Computed values

r²SCAN gives TiVWMn in F-43m a magnetic moment of 0.44 μB per atom.

r²SCAN predicts that Al$_4$Fe$_3$Si in P4/mmm has a magnetic moment of 0.00 μB per atom.

SOGGA predicts that Co$_7$Rh in Fm-3m has a magnetic moment of 1.55 μB per atom.

PBEsol+U+SOC predicts that Cu$_2$ZnMg$_2$O$_5$ in Imm2 has a magnetic moment of 0.20 μB per atom.

r²SCAN gives Mn$_{23}$B$_6$ in Fm-3m a magnetic moment of 0.23 μB per atom.

r²SCAN gives ZrMg$_2$O$_3$ in I-4m2 a magnetic moment of 0.00 μB per atom.

r²SCAN+rVV10 gives SnMnCu$_2$Te$_4$ in I-42m a magnetic moment of 0.00 μB per atom.

r²SCAN predicts that SrCaNd2Co4 in P3m1 (remark: 4f moments left out) has a magnetic moment of 0.01 μB per atom.